RbMnOsO6 [P312], 189Os Mössbauer spectroscopy | r²SCAN | Os IS (vs. 189Ir source) -1.78 mm/s
AcOs2Si2 [I4/mmm], 189Os Mössbauer spectroscopy | r²SCAN | Os IS (vs. 189Ir source) 0.24 mm/s
MoOs3 [P63/mmc], 189Os Mössbauer spectroscopy | r²SCAN | Os IS (vs. 189Ir source) -0.85 mm/s
K2OsCdH6 [P-3m1], 189Os Mössbauer spectrum | r²SCAN | Os IS (vs. 189Ir source) 0.54 mm/s
SrOsO3 [C2/m], 189Os Mössbauer spectroscopy | r²SCAN | Os IS (vs. 189Ir source) -1.47 mm/s